| Formula | Symmetry | Functional | Result |
|---|---|---|---|
| monoclinic Ca4Te2SeS | P2/m, no. 10 | HSE06 with spin–orbit coupling | thermoelectric power of the undoped crystal at 900 K -286 uV/K |
| tetragonal Mg6PdZn | I4/mmm, no. 139 | r²SCAN | bulk modulus B 51 GPa |
| tetragonal Fr2CuMnCl6 | I4/mmm, no. 139 | r2SCAN+U+rVV10 | Nv at 300 K 5.2e+19 per cm³; VB1–VB2 splitting in the spin channel of the VBM 0.71 eV; magnitude of the VBM offset between spin channels 0.55 eV |
| rhombohedral ordered Mg0.75Zn0.25O | R-3m, no. 166 | HSE06 | computed band gap 5.22 eV |